DFT results

PET-OMAD-S (machine-learned potential) gives Rb4H3Cl (Pm-3m, cubic) an average linear thermal expansion coefficient at 300 K of 32.85 ppm/K, a mode-averaged Grüneisen parameter at T = 300 K of 1.028, a C_P(T = 300 K) of 177.52 J/(mol K) and an entropy S at T = 298.15 K of 301.84 J/(mol K). PET-OMAD-S (machine-learned potential) predicts that molybdenum monoarsenide (MoAs) (P-6m2, hexagonal) has an average linear thermal expansion coefficient at 300 K of 7.631 ppm/K, a mode-averaged Grüneisen parameter at T = 300 K of 1.689, a C_P(T = 300 K) of 46.32 J/(mol K) and an entropy S at T = 298.15 K of 55.72 J/(mol K). DFT-r2SCAN predicts that RuPdAl2 (P4/mmm) has an average linear thermal expansion coefficient at 300 K of 8.661 ppm/K, a mode-averaged Grüneisen parameter at T = 300 K of 1.916, a C_P(T = 300 K) of 90.96 J/(mol K) and an entropy S at T = 298.15 K of 101.36 J/(mol K). DFT-PBEsol predicts that rock salt scandium monophosphide (ScP) (Fm-3m, cubic) has an average linear thermal expansion coefficient at 300 K of 9.281 ppm/K, a mode-averaged Grüneisen parameter at T = 300 K of 1.434, a C_P(T = 300 K) of 44.42 J/(mol K) and an entropy S at T = 298.15 K of 45.76 J/(mol K). PET-OMAD-S (machine-learned potential) gives NiRhSi4 (P4/mmm, tetragonal) an average linear thermal expansion coefficient at 300 K of 9.343 ppm/K, a mode-averaged Grüneisen parameter at T = 300 K of 1.751, a C_P(T = 300 K) of 130.86 J/(mol K) and an entropy S at T = 298.15 K of 132.72 J/(mol K). PET-OMAD-S (machine-learned potential) gives Ti2IrRhSb2 (P-4m2, tetragonal) an average linear thermal expansion coefficient at 300 K of 5.468 ppm/K, a mode-averaged Grüneisen parameter at T = 300 K of 1.147, a C_P(T = 300 K) of 140.94 J/(mol K) and an entropy S at T = 298.15 K of 192.90 J/(mol K). DFT-PBEsol gives fluorite-type CoSi2 (Fm-3m) an average linear thermal expansion coefficient at 300 K of 8.071 ppm/K, a mode-averaged Grüneisen parameter at T = 300 K of 1.676, a C_P(T = 300 K) of 64.62 J/(mol K) and an entropy S at T = 298.15 K of 60.75 J/(mol K). Experimentally, it has a linear thermal expansion coefficient of 10.14 10⁻⁶/K, a heat capacity of 65.47 J/(mol K) (298.15 K) and a standard entropy of 15.3 cal/(mol K) (CaF2 type, 298 K). DFT-PBEsol predicts that Sc2YN3 (Immm, orthorhombic) has an average linear thermal expansion coefficient at 300 K of 8.757 ppm/K, a mode-averaged Grüneisen parameter at T = 300 K of 1.913, a C_P(T = 300 K) of 120.18 J/(mol K) and an entropy S at T = 298.15 K of 106.62 J/(mol K). PET-OMAD-S (machine-learned potential) gives alpha-GeTe (R3m) an average linear thermal expansion coefficient at 300 K of 14.77 ppm/K, a mode-averaged Grüneisen parameter at T = 300 K of 1.102, a C_P(T = 300 K) of 49.42 J/(mol K) and an entropy S at T = 298.15 K of 87.04 J/(mol K). As measured, it has a linear thermal expansion coefficient of 23 10⁻⁶/K (298 K), a heat capacity of 52 J/(mol K) and a standard entropy of 88.9 J/(mol K) (trigonal, 298 K). PET-OMAD-S (machine-learned potential) gives zinc-blende MgSe (F-43m) (at 1 GPa) an average linear thermal expansion coefficient at 300 K of 5.386 ppm/K, a mode-averaged Grüneisen parameter at T = 300 K of 0.544, a C_P(T = 300 K) of 46.08 J/(mol K) and an entropy S at T = 298.15 K of 69.14 J/(mol K). As measured, MgSe (rock salt, Fm-3m) at ambient pressure has a heat capacity of 47.98 J/(mol K) (298 K) and a standard entropy of 62.76 J/(mol K) (298 K). DFT-r2SCAN predicts that niobium(II) sulfide (NbS) (P-6m2, hexagonal) has an average linear thermal expansion coefficient at 300 K of 8.034 ppm/K, a mode-averaged Grüneisen parameter at T = 300 K of 1.895, a C_P(T = 300 K) of 45.34 J/(mol K) and an entropy S at T = 298.15 K of 49.10 J/(mol K). PET-OMAD-S (machine-learned potential) predicts that yttrium platinum antimonide (YPtSb) (F-43m, cubic) has an average linear thermal expansion coefficient at 300 K of 9.222 ppm/K, a mode-averaged Grüneisen parameter at T = 300 K of 1.704, a C_P(T = 300 K) of 73.17 J/(mol K) and an entropy S at T = 298.15 K of 116.40 J/(mol K).